Calculated properties

- Zr$_{5}$Te$_{4}$ (space group I4/m): r²SCAN cell volume 457.8 Å³, number of formula units Z 2
- ZrHfEu$_{2}$P$_{4}$ (space group P2/m): PBEsol (remark: not the ground state) cell volume 163.2 Å³, number of atoms in the cell 8
- GeSiO$_{4}$ (space group Cmmm): PBE cell volume 106.4 Å³, number of formula units Z 2
- ZnAgHfMg (space group F$\bar{4}$3m): LDA cell volume (Z = 4) 271.1 Å³, volume per atom 16.95 Å³
- Cu$_{2}$ScMg (space group Fm$\bar{3}$m): r²SCAN cell volume (16 atoms) 255.7 Å³, volume per atom 15.98 Å³
- AlTaZrC (space group P$\bar{3}$m1): WC cell volume (8 atoms) 124.2 Å³
- WNa$_{4}$O$_{5}$ (space group P$\bar{1}$): r²SCAN cell volume (20 atoms) 235.8 Å³
- Al$_{6}$Pt$_{2}$CaSr (space group Amm2): PBEsol cell volume 398.7 Å³, number of formula units Z 2
- Pd$_{2}$NiCo (space group P$\bar{6}$m2): MACE-MPA-0 (machine-learned potential) cell volume (Z = 2) 107.3 Å³, volume per atom 13.42 Å³
- Al$_{6}$AuAgTi$_{8}$ (space group I4/mmm): PBEsol cell volume 507.0 Å³, number of atoms in the cell 32
- In5As4Sb (space group I-4m2): MACE-MPA-0+D3(BJ) (machine-learned potential) cell volume 598.1 Å³, number of formula units Z 2
- alpha-quartz SiO$_{2}$ (space group P3$_{2}$21): r2SCAN+rVV10 cell volume (9 atoms) 110.3 Å³
- SnReS4 (space group R3m): vdW-DF3-opt1 cell volume (hexagonal axes, 18 atoms) 355.3 Å³, volume per atom 19.74 Å³
- Zn$_{3}$CdS$_{4}$ (space group Amm2): Stillinger-Weber (force field) cell volume 337.3 Å³, number of atoms in the cell 16
- RuCs$_{2}$O$_{2}$Cl$_{4}$ (space group I4/mmm): PBEsol cell volume 510.0 Å³, number of atoms in the cell 18, volume per atom 28.34 Å³
- Zn$_{3}$SnSe$_{2}$Te$_{2}$ (space group R3m): r2SCAN+rVV10 cell volume (hexagonal axes) 661.6 Å³, number of atoms in the cell 24
- Sc$_{4}$P$_{2}$SbAsO$_{16}$ (space group Immm): r²SCAN cell volume (Z = 2) 497.7 Å³, volume per atom 10.37 Å³
- ThTl$_{4}$Se$_{4}$ (space group C2/m): r2SCAN+rVV10 cell volume (Z = 2) 560.0 Å³, volume per atom 31.11 Å³
- HfNbBi2 (space group P21/m): r2SCAN+D4 cell volume 420.5 Å³, number of atoms in the cell 16
- Cs2UO4 (space group Cmmm): MS-PBEl cell volume (14 atoms) 389.5 Å³
- CdHg3SeTe3 (space group Pmm2): MACE-MPA-0 (machine-learned potential) cell volume 282.7 Å³, number of atoms in the cell 8, volume per atom 35.33 Å³
- NaCl-type CsBr: PET-MAD-S 1.6 (machine-learned potential) cell volume 391.2 Å³, number of atoms in the cell 8
- KAs$_{4}$O$_{6}$F (space group C2/m): r2SCAN+rVV10 cell volume (Z = 2) 384.0 Å³, volume per atom 16.00 Å³
- AuPdSb$_{4}$ (space group P4/mmm): PET-OMat-S (machine-learned potential) cell volume 153.5 Å³, number of formula units Z 1, volume per atom 25.58 Å³
- Ga3AlAs4 (space group Pmm2): PET-OMat-S+D3(BJ) (machine-learned potential) cell volume (8 atoms) 183.2 Å³
- NiYO$_{3}$ (space group Pnma): r²SCAN cell volume 210.2 Å³, number of atoms in the cell 20
- InFe$_{2}$Zr$_{2}$ (space group P4/mbm): r²SCAN (remark: doubtful) cell volume (Z = 2) 180.7 Å³, volume per atom 18.07 Å³
- Ga$_{2}$InSc$_{2}$N$_{5}$ (space group Immm): PET-MAD-S 1.6 (machine-learned potential) cell volume 217.3 Å³, number of atoms in the cell 20, volume per atom 10.87 Å³
- Co$_{9}$WTa$_{2}$ (space group R3m): MACE-MPA-0 (machine-learned potential) cell volume (hexagonal axes, 36 atoms) 431.8 Å³
- ZnAg$_{2}$SiTe$_{4}$ (space group I$\bar{4}$2m): r²SCAN cell volume 479.3 Å³, number of formula units Z 2
- InTa$_{4}$ (space group I4/m): r2SCAN+SOC cell volume (10 atoms) 187.7 Å³
- monoclinic ZrO$_{2}$ (space group P2$_{1}$/c): r²SCAN cell volume 141.7 Å³, number of atoms in the cell 12, volume per atom 11.81 Å³